[LDA] NiAu2 (space group C2/m): net spin moment = 0.07 μ_B/atom
[r2SCAN+U] Fe2OF3 (space group Amm2): net spin moment = 0.17 μ_B/atom